First-principles data

1. MgCoMn3O8 (space group P63mc): r2SCAN (remark: not the ground state) E_f -2.1 eV/atom
2. NiGe (space group P4/nmm): OFR2 E_f -0.2 eV/atom